Computed values

According to r²SCAN+U, serrabrancaite (MnPO₄·H₂O) has an elastic stiffness C11 of 157 GPa, an elastic stiffness C12 of 83.9 GPa, an elastic stiffness C13 of 44.3 GPa, an elastic stiffness C22 of 126 GPa, an elastic stiffness C23 of 33.7 GPa and an elastic stiffness C33 of 97.0 GPa.
According to r²SCAN+U, BiNiB3O7 in Aem2 has an elastic stiffness C44 of 106 GPa, an elastic stiffness C55 of 77.2 GPa and an elastic stiffness C66 of 98.7 GPa.
According to DFT-r2SCAN, AgSnTeO6 in C2/c has an elastic stiffness C44 of 28.8 GPa, an elastic stiffness C55 of 27.2 GPa, an elastic stiffness C66 of 58.7 GPa, an elastic stiffness C15 of 1.7 GPa, an elastic stiffness C25 of 2.5 GPa and an elastic stiffness C35 of 11.0 GPa.
According to r²SCAN+rVV10, CsRb5Br6 in C2/m has an elastic stiffness C44 of 13.0 GPa, an elastic stiffness C55 of 13.0 GPa, an elastic stiffness C66 of 8.2 GPa, an elastic stiffness C15 of -6.9 GPa, an elastic stiffness C25 of 6.9 GPa and an elastic stiffness C35 of 0.0 GPa.